Computed values

PdGaO2 in R-3m; DFT (PBEsol); phonon contribution to the resistivity at T = 300 K along the best-conducting axis 3.36 micro-ohm cm; maximum-to-minimum directional resistivity ratio 19.65; phonon-limited electrical resistivity at 77 K from the Ziman formula 0.76 micro-ohm cm; temperature coefficient of the phonon-limited resistivity at 300 K 0.40 % per K; electron momentum relaxation time at 300 K (Drude model) 67.6 fs; Drude plasma frequency ω<sub>p</sub> from PBEsol 3.84 eV
zirconium ruthenium antimonide Zr<sub>6</sub>RuSb<sub>2</sub> in P-62m; r2SCAN meta-GGA; phonon contribution to the resistivity at T = 300 K along the best-conducting axis 61.20 micro-ohm cm
Sr-Ir-Sn compound SrIrSn<sub>2</sub> in Cmcm; r2SCAN meta-GGA; phonon contribution to the resistivity at T = 300 K along the best-conducting axis 18.49 micro-ohm cm; maximum-to-minimum directional resistivity ratio 2.48; phonon-limited resistivity at 77 K from the Ziman formula (r2SCAN) 4.98 micro-ohm cm; temperature coefficient of the phonon-limited resistivity at 300 K in r2SCAN 0.347 % per K; electron transport lifetime τ<sub>tr</sub> at 300 K (Drude model, r2SCAN) 11.6 fs; plasma energy ħω_p (r2SCAN) 4.11 eV
Mg-Ag compound MgAg<sub>7</sub> in P4/mmm; DFT (PBEsol); phonon contribution to the resistivity at T = 300 K along the best-conducting axis 2.64 micro-ohm cm; maximum-to-minimum directional resistivity ratio 1.03; electrical resistivity of a square nanowire 8 nm wide at 300 K 12.2 micro-ohm cm
Zr<sub>2</sub>SiSb<sub>3</sub> in P-4m2; DFT (PBEsol); phonon contribution to the resistivity at T = 300 K along the best-conducting axis 19.59 micro-ohm cm; maximum-to-minimum directional resistivity ratio 4.99; phonon-limited electrical resistivity at 77 K from the Ziman formula 4.06 micro-ohm cm; temperature coefficient of the phonon-limited resistivity at 300 K 0.37 % per K; electron momentum relaxation time at 300 K (Drude model) 16.3 fs; Drude plasma frequency ω<sub>p</sub> from PBEsol 3.35 eV
niobium gallium carbide Nb<sub>3</sub>GaC<sub>2</sub> in R3m; DFT (PBEsol); phonon contribution to the resistivity at T = 300 K along the best-conducting axis 40.35 micro-ohm cm; maximum-to-minimum directional resistivity ratio 2.22; phonon-limited electrical resistivity at 77 K from the Ziman formula 4.37 micro-ohm cm; temperature coefficient of the phonon-limited resistivity at 300 K 0.46 % per K; electron momentum relaxation time at 300 K (Drude model) 14.2 fs; Drude plasma frequency ω<sub>p</sub> from PBEsol 2.64 eV
Pa-Zn compound PaZn<sub>3</sub> in P6<sub>3</sub>/mmc; r2SCAN meta-GGA; phonon contribution to the resistivity at T = 300 K along the best-conducting axis 52.50 micro-ohm cm
La2YBi3Te2 in I4/mmm; DFT (PBEsol); phonon contribution to the resistivity at T = 300 K along the best-conducting axis 14.83 micro-ohm cm; maximum-to-minimum directional resistivity ratio 4.72; phonon-limited electrical resistivity at 77 K from the Ziman formula 4.23 micro-ohm cm; temperature coefficient of the phonon-limited resistivity at 300 K 0.34 % per K; electron momentum relaxation time at 300 K (Drude model) 13.0 fs; Drude plasma frequency ω<sub>p</sub> from PBEsol 4.33 eV
Zr-Ga-Al compound ZrGaAl<sub>2</sub> in I4/mmm; DFT (PBEsol); phonon contribution to the resistivity at T = 300 K along the best-conducting axis 8.55 micro-ohm cm; maximum-to-minimum directional resistivity ratio 2.58; phonon-limited electrical resistivity at 77 K from the Ziman formula 1.21 micro-ohm cm; temperature coefficient of the phonon-limited resistivity at 300 K 0.387 % per K; electron momentum relaxation time at 300 K (Drude model) 23.3 fs; Drude plasma frequency ω<sub>p</sub> from PBEsol 4.42 eV
cobalt iridium boride CoIrB<sub>2</sub> in P-6m2; DFT (PBEsol); phonon contribution to the resistivity at T = 300 K along the best-conducting axis 6.78 micro-ohm cm; maximum-to-minimum directional resistivity ratio 1.52; phonon-limited electrical resistivity at 77 K from the Ziman formula 1.00 micro-ohm cm; temperature coefficient of the phonon-limited resistivity at 300 K 0.416 % per K; electron momentum relaxation time at 300 K (Drude model) 28.1 fs; Drude plasma frequency ω<sub>p</sub> from PBEsol 4.45 eV
Y-Bi compound YBi in P6<sub>3</sub>/mmc; DFT (PBEsol); phonon contribution to the resistivity at T = 300 K along the best-conducting axis 23.68 micro-ohm cm; maximum-to-minimum directional resistivity ratio 1.43; phonon-limited electrical resistivity at 77 K from the Ziman formula 4.77 micro-ohm cm; temperature coefficient of the phonon-limited resistivity at 300 K 0.35 % per K; electron momentum relaxation time at 300 K (Drude model) 32.3 fs; Drude plasma frequency ω<sub>p</sub> from PBEsol 2.40 eV
V3IrB4 in I-4m2; DFT (PBEsol); phonon contribution to the resistivity at T = 300 K along the best-conducting axis 36.73 micro-ohm cm; maximum-to-minimum directional resistivity ratio 1.56; phonon-limited electrical resistivity at 77 K from the Ziman formula 7.18 micro-ohm cm; temperature coefficient of the phonon-limited resistivity at 300 K 0.38 % per K; electron momentum relaxation time at 300 K (Drude model) 8.2 fs; Drude plasma frequency ω<sub>p</sub> from PBEsol 3.77 eV
barium platinum germanide BaPtGe<sub>3</sub> in I4mm; DFT (PBEsol); phonon contribution to the resistivity at T = 300 K along the best-conducting axis 16.90 micro-ohm cm; maximum-to-minimum directional resistivity ratio 1.50; phonon-limited electrical resistivity at 77 K from the Ziman formula 3.24 micro-ohm cm; temperature coefficient of the phonon-limited resistivity at 300 K 0.36 % per K; electron momentum relaxation time at 300 K (Drude model) 12.3 fs; Drude plasma frequency ω<sub>p</sub> from PBEsol 4.58 eV
Yb-Hg compound YbHg<sub>2</sub> in P6/mmm; DFT (PBEsol); phonon contribution to the resistivity at T = 300 K along the best-conducting axis 16.03 micro-ohm cm; maximum-to-minimum directional resistivity ratio 1.76; phonon-limited electrical resistivity at 77 K from the Ziman formula 5.34 micro-ohm cm; temperature coefficient of the phonon-limited resistivity at 300 K 0.34 % per K; electron momentum relaxation time at 300 K (Drude model) 12.2 fs; Drude plasma frequency ω<sub>p</sub> from PBEsol 4.22 eV
hafnium zirconium nitride HfZr<sub>2</sub>N<sub>3</sub> in R-3m; DFT (PBEsol); phonon contribution to the resistivity at T = 300 K along the best-conducting axis 14.49 micro-ohm cm; maximum-to-minimum directional resistivity ratio 2.97; phonon-limited electrical resistivity at 77 K from the Ziman formula 2.12 micro-ohm cm; temperature coefficient of the phonon-limited resistivity at 300 K 0.45 % per K; electron momentum relaxation time at 300 K (Drude model) 8.9 fs; Drude plasma frequency ω<sub>p</sub> from PBEsol 4.60 eV
Sc-Ni-Zn compound Sc<sub>2</sub>NiZn in Fm-3m; DFT (PBEsol); phonon contribution to the resistivity at T = 300 K along the best-conducting axis 28.30 micro-ohm cm; maximum-to-minimum directional resistivity ratio 1.00; electrical resistivity of a square nanowire 8 nm wide at 300 K 38.6 micro-ohm cm
Ni-Al compound NiAl<sub>2</sub> in Fm-3m; DFT (PBEsol); phonon contribution to the resistivity at T = 300 K along the best-conducting axis 5.16 micro-ohm cm; maximum-to-minimum directional resistivity ratio 1.00; phonon-limited electrical resistivity at 77 K from the Ziman formula 0.54 micro-ohm cm; temperature coefficient of the phonon-limited resistivity at 300 K 0.39 % per K; electron momentum relaxation time at 300 K (Drude model) 14.9 fs; Drude plasma frequency ω<sub>p</sub> from PBEsol 7.98 eV
lanthanum bismuth telluride LaBiTe in P4/nmm; DFT (PBEsol); phonon contribution to the resistivity at T = 300 K along the best-conducting axis 16.46 micro-ohm cm; maximum-to-minimum directional resistivity ratio 5.08
Pa2CN in P4/mmm; DFT (PBEsol); phonon contribution to the resistivity at T = 300 K along the best-conducting axis 10.04 micro-ohm cm; maximum-to-minimum directional resistivity ratio 1.18; phonon-limited electrical resistivity at 77 K from the Ziman formula 0.97 micro-ohm cm; temperature coefficient of the phonon-limited resistivity at 300 K 0.43 % per K; electron momentum relaxation time at 300 K (Drude model) 16.6 fs; Drude plasma frequency ω<sub>p</sub> from PBEsol 5.29 eV
SrAuGe in P-6m2; r2SCAN meta-GGA; phonon contribution to the resistivity at T = 300 K along the best-conducting axis 24.29 micro-ohm cm
ordered Mg<sub>0.5</sub>Hg<sub>0.25</sub>Cd<sub>0.25</sub> in Pmm2; DFT (PBEsol); phonon contribution to the resistivity at T = 300 K along the best-conducting axis 6.23 micro-ohm cm; maximum-to-minimum directional resistivity ratio 1.27; phonon-limited electrical resistivity at 77 K from the Ziman formula 1.45 micro-ohm cm; temperature coefficient of the phonon-limited resistivity at 300 K 0.35 % per K; electron momentum relaxation time at 300 K (Drude model) 12.1 fs; Drude plasma frequency ω<sub>p</sub> from PBEsol 7.60 eV